Calculated properties

formula & symmetry & functional & remark & spin moment per Yb atom [μB] \\
\hline
K6Yb3P5S20 & C2/c & revPBE+D3 & it relaxed far from the starting structure & 0.60 \\